Simulation summary

| Compound | Symmetry | Functional | Result |
|---|---|---|---|
| MgAgGa$_2$ intermetallic | I4/mmm | r2SCAN meta-GGA | V$_{zz}$ at the Mg nucleus 0.11 ×10²¹ V/m²; EFG asymmetry (Mg) 0.00; modulus of the magnesium nuclear quadrupole coupling e²Qq/h 0.549 MHz; maximum magnesium nuclear quadrupole resonance (NQR) frequency 0.165 MHz |
| NaBOB | Cmcm | r2SCAN meta-GGA | V$_{zz}$ at the Na nucleus 1.05 ×10²¹ V/m²; EFG asymmetry (Na) 0.45; modulus of the sodium nuclear quadrupole coupling e²Qq/h 2.64 MHz; maximum sodium nuclear quadrupole resonance (NQR) frequency 1.36 MHz; V$_{zz}$ at the B nucleus -0.49 ×10²¹ V/m²; EFG asymmetry (B) 0.19 |
| cerium nickel silicide (CeNi$_4$Si) | Cmmm | r2SCAN meta-GGA | V$_{zz}$ at the Si nucleus 1.25 ×10²¹ V/m²; EFG asymmetry (Si) 0.25 |
| barium gallium telluride (Ba$_3$Ga$_2$Te$_6$) | C2/c | r2SCAN+rVV10 | V$_{zz}$ at the Ga nucleus -3.46 ×10²¹ V/m²; EFG asymmetry (Ga) 0.85; modulus of the gallium nuclear quadrupole coupling e²Qq/h 14.3 MHz; maximum gallium nuclear quadrupole resonance (NQR) frequency 7.96 MHz |
| In2Ga3Bi2 | C2/m | r2SCAN+rVV10 | V$_{zz}$ at the In nucleus -5.03 ×10²¹ V/m²; EFG asymmetry (In) 0.88; modulus of the indium nuclear quadrupole coupling e²Qq/h 93.9 MHz; maximum indium nuclear quadrupole resonance (NQR) frequency 14.6 MHz; V$_{zz}$ at the Bi nucleus -18.2 ×10²¹ V/m²; EFG asymmetry (Bi) 0.61 |
| cesium thallium manganese bromide (CsTl$_2$MnBr$_6$) | P2$_1$/c | r2SCAN+U+rVV10 | V$_{zz}$ at the Cs nucleus 10.8 ×10²¹ V/m²; EFG asymmetry (Cs) 0.61; modulus of the cesium nuclear quadrupole coupling e²Qq/h 0.898 MHz; maximum cesium nuclear quadrupole resonance (NQR) frequency 0.185 MHz; V$_{zz}$ at the Tl nucleus -3.72 ×10²¹ V/m²; EFG asymmetry (Tl) 0.61 |
| thallium europium selenide (TlEu$_2$Se$_3$) | Immm | r2SCAN+rVV10 | V$_{zz}$ at the Tl nucleus -17.7 ×10²¹ V/m²; EFG asymmetry (Tl) 0.20; V$_{zz}$ at the Eu nucleus -1.61 ×10²¹ V/m²; EFG asymmetry (Eu) 0.89; modulus of the europium nuclear quadrupole coupling e²Qq/h 35.1 MHz; maximum europium nuclear quadrupole resonance (NQR) frequency 9.46 MHz |
| U$_2$Pd$_2$Sn intermetallic | P4/mbm | r2SCAN meta-GGA | V$_{zz}$ at the Pd nucleus 10.8 ×10²¹ V/m²; EFG asymmetry (Pd) 0.36; modulus of the palladium nuclear quadrupole coupling e²Qq/h 172 MHz; maximum palladium nuclear quadrupole resonance (NQR) frequency 50.3 MHz; V$_{zz}$ at the Sn nucleus 5.63 ×10²¹ V/m²; EFG asymmetry (Sn) 0.00 |
| La3Co2 | R-3c | r2SCAN meta-GGA | V$_{zz}$ at the La nucleus -7.49 ×10²¹ V/m²; EFG asymmetry (La) 0.44; modulus of the lanthanum nuclear quadrupole coupling e²Qq/h 37.3 MHz; maximum lanthanum nuclear quadrupole resonance (NQR) frequency 7.84 MHz; V$_{zz}$ at the Co nucleus -3.80 ×10²¹ V/m²; EFG asymmetry (Co) 0.00 |
| Co$_{10}$GeB$_3$ | Fm-3m | r2SCAN meta-GGA | V$_{zz}$ at the Ge nucleus 0.00 ×10²¹ V/m²; V$_{zz}$ at the B nucleus 0.21 ×10²¹ V/m²; EFG asymmetry (B) 0.00; modulus of the boron nuclear quadrupole coupling e²Qq/h 0.210 MHz; maximum boron nuclear quadrupole resonance (NQR) frequency 0.105 MHz |
| C$_{30}$H$_{36}$Cl$_4$Mn$_2$N$_6$ | P-1 | r2SCAN+rVV10 | V$_{zz}$ at the Mn nucleus -3.55 ×10²¹ V/m²; EFG asymmetry (Mn) 0.83; modulus of the manganese nuclear quadrupole coupling e²Qq/h 28.4 MHz; maximum manganese nuclear quadrupole resonance (NQR) frequency 7.71 MHz |
| magnesium platinum antimonide (MgPt$_6$Sb) | P4/mmm | r2SCAN meta-GGA | V$_{zz}$ at the Mg nucleus -0.02 ×10²¹ V/m²; V$_{zz}$ at the Sb nucleus 3.07 ×10²¹ V/m²; EFG asymmetry (Sb) 0.00; modulus of the antimony nuclear quadrupole coupling e²Qq/h 40.4 MHz; maximum antimony nuclear quadrupole resonance (NQR) frequency 12.1 MHz |
| thallium chromium iodide (TlCrI$_4$) | C2/c | r2SCAN+U+rVV10 | V$_{zz}$ at the Tl nucleus -14.0 ×10²¹ V/m²; EFG asymmetry (Tl) 0.40; V$_{zz}$ at the Cr nucleus 1.39 ×10²¹ V/m²; EFG asymmetry (Cr) 0.09; modulus of the chromium nuclear quadrupole coupling e²Qq/h 5.05 MHz; maximum chromium nuclear quadrupole resonance (NQR) frequency 2.53 MHz |
| Pb$_3$P$_6$O$_6$N$_8$ | P-3 | r2SCAN meta-GGA | V$_{zz}$ at the P nucleus 4.39 ×10²¹ V/m²; EFG asymmetry (P) 0.22; V$_{zz}$ at the O nucleus 7.87 ×10²¹ V/m²; EFG asymmetry (O) 0.23; modulus of the oxygen nuclear quadrupole coupling e²Qq/h 4.87 MHz; maximum oxygen nuclear quadrupole resonance (NQR) frequency 1.45 MHz |
| Ta$_2$Al$_2$Sr$_4$Li$_2$ON$_8$ | P2$_1$/c | r2SCAN meta-GGA | V$_{zz}$ at the Li nucleus -0.26 ×10²¹ V/m²; EFG asymmetry (Li) 0.08; modulus of the lithium nuclear quadrupole coupling e²Qq/h 0.250 MHz; maximum lithium nuclear quadrupole resonance (NQR) frequency 0.125 MHz; V$_{zz}$ at the Al nucleus 0.88 ×10²¹ V/m²; EFG asymmetry (Al) 0.53 |
| Y$_2$Ni$_2$Al intermetallic | Immm | r2SCAN meta-GGA | V$_{zz}$ at the Al nucleus 1.83 ×10²¹ V/m²; EFG asymmetry (Al) 0.62; modulus of the aluminum nuclear quadrupole coupling e²Qq/h 6.47 MHz; maximum aluminum nuclear quadrupole resonance (NQR) frequency 1.82 MHz |
| LaCuZn | Pmma | r2SCAN meta-GGA | V$_{zz}$ at the La nucleus 2.37 ×10²¹ V/m²; EFG asymmetry (La) 0.51; modulus of the lanthanum nuclear quadrupole coupling e²Qq/h 11.8 MHz; maximum lanthanum nuclear quadrupole resonance (NQR) frequency 2.46 MHz; V$_{zz}$ at the Cu nucleus 7.77 ×10²¹ V/m²; EFG asymmetry (Cu) 0.12 |
| hafnium nickel silicide (Hf$_2$NiSi) | P2$_1$/m | r2SCAN meta-GGA | V$_{zz}$ at the Ni nucleus -1.16 ×10²¹ V/m²; EFG asymmetry (Ni) 0.72; modulus of the nickel nuclear quadrupole coupling e²Qq/h 4.56 MHz; maximum nickel nuclear quadrupole resonance (NQR) frequency 2.47 MHz; V$_{zz}$ at the Si nucleus -0.65 ×10²¹ V/m²; EFG asymmetry (Si) 0.11 |
| Sr$_2$PdAu$_3$Bi$_4$ intermetallic | P-4m2 | r2SCAN+rVV10 | V$_{zz}$ at the Sr nucleus -0.76 ×10²¹ V/m²; EFG asymmetry (Sr) 0.42; modulus of the strontium nuclear quadrupole coupling e²Qq/h 5.62 MHz; maximum strontium nuclear quadrupole resonance (NQR) frequency 0.923 MHz; V$_{zz}$ at the Pd nucleus -0.85 ×10²¹ V/m²; EFG asymmetry (Pd) 0.00 |
| lithium lead yttrium sulfide (LiPbYS$_3$) | C2/m | r2SCAN meta-GGA | V$_{zz}$ at the Li nucleus -0.095 ×10²¹ V/m²; EFG asymmetry (Li) 0.30; modulus of the lithium nuclear quadrupole coupling e²Qq/h 0.092 MHz; maximum lithium nuclear quadrupole resonance (NQR) frequency 0.047 MHz; V$_{zz}$ at the Pb nucleus 15.2 ×10²¹ V/m²; EFG asymmetry (Pb) 0.11 |
| rhombohedral cesium germanium tribromide | - | r2SCAN+rVV10 | V$_{zz}$ at the Cs nucleus 0.80 ×10²¹ V/m²; EFG asymmetry (Cs) 0.00; modulus of the cesium nuclear quadrupole coupling e²Qq/h 0.067 MHz; maximum cesium nuclear quadrupole resonance (NQR) frequency 0.014 MHz; V$_{zz}$ at the Ge nucleus -3.14 ×10²¹ V/m²; EFG asymmetry (Ge) 0.00 |
| Al$_3$Ir$_2$NiTiHf$_2$ | Amm2 | r2SCAN meta-GGA | V$_{zz}$ at the Ti nucleus 3.73 ×10²¹ V/m²; EFG asymmetry (Ti) 0.26 |
| cadmium indium neptunium bromide (CdInNpBr$_6$) | P-31c | r2SCAN+U | V$_{zz}$ at the Br nucleus -12.9 ×10²¹ V/m²; EFG asymmetry (Br) 0.72; modulus of the bromine nuclear quadrupole coupling e²Qq/h 96.2 MHz; maximum bromine nuclear quadrupole resonance (NQR) frequency 52.1 MHz |
| Sr$_3$Ca$_2$Mg intermetallic | Cmmm | r2SCAN meta-GGA | V$_{zz}$ at the Mg nucleus -0.39 ×10²¹ V/m²; EFG asymmetry (Mg) 0.05; modulus of the magnesium nuclear quadrupole coupling e²Qq/h 1.88 MHz; maximum magnesium nuclear quadrupole resonance (NQR) frequency 0.564 MHz |